First-principles data

We ran PBEsol on Rb₂AsF₅ (I4mm) and found that its softest optical mode frequency at q = 0 (negative if unstable) is 58.36 cm⁻¹, its average ε_∞ is 2.196, its long-wavelength index of refraction (isotropic average) is 1.482 and its signed birefringence (n_ε − n_ω) is -0.050.